Computed values

[DFT-PBEsol] La2Ru3RhSi2P2 (C2): average volume per atom = 16.9 Å^3/atom
[DFT-r2SCAN] Ta2WGa2 (P4/mbm): bulk elastic modulus = 216 GPa
[HISS] BiCuO4 (Cmmm), -0.5% biaxial strain in the (001) plane (remark: doubtful: it relaxed to a cell whose proportions differ from the given one's by over 8%): lowest ω_opt(Γ) (< 0 if imaginary) = -448.3 cm⁻¹
[DFT-r2SCAN] NiZr2Se4 (C2/m): net magnetization = 0.00 Bohr magnetons per atom
[DFT-PBEsol] Sr3PBr3 (Pm-3m) (remark: without LO-TO splitting): highest Γ-point phonon frequency = 191 cm⁻¹
[DFT-r2SCAN] Ga27As25N2 (P1): conduction-band effective mass = 0.06 mₑ
[DFT-r2SCAN] Tl2Sn2Si2O7 (P-3m1): linear pressure coefficient of Eg = -33.5 meV/GPa, theoretical band-gap deformation potential dE_g/d ln V = 1.45 eV, hydrostatic bulk modulus = 43.3 GPa
[DFT-r2SCAN] Sc3CoAl (C2/m): elastic modulus c44 = 60.3 GPa, elastic modulus c55 = 25.2 GPa, elastic modulus c66 = 61.0 GPa, elastic modulus c15 = -6.6 GPa, elastic modulus c25 = 9.0 GPa, elastic modulus c35 = 6.0 GPa
[DFT-r2SCAN] Pd2In2O7 (Fd-3m): average Bader volume per Pd atom = 11.1 Å3, average Bader volume per In atom = 11.6 Å3, average Bader volume per O atom = 11.1 Å3
[DFT-r2SCAN] Y3AuZn (Cmcm): electronic density of states N(EF) with SO coupling = 0.66 per eV per atom
[r2SCAN+rVV10] Ba4Te3 (R-3m): enthalpy of formation = -1.76 eV per atom
[DFT-r2SCAN] Ni5IrGa6 (C2/m): 3d-projected local density of states at the Fermi level per eV per nickel atom = 0.61, 5d-projected local density of states at the Fermi level per eV per iridium atom = 0.77, 4s-projected local density of states at the Fermi level per eV per gallium atom = 0.045, 4p-projected local density of states at the Fermi level per eV per gallium atom = 0.23